First-principles data

r2SCAN gives Sr3ZnON2 [P4/mmm, no. 123] a strontium phonon band centre of 136 cm-1, a zinc phonon band centre of 185 cm-1, an oxygen phonon band centre of 281 cm-1 and a nitrogen phonon band centre of 400 cm-1.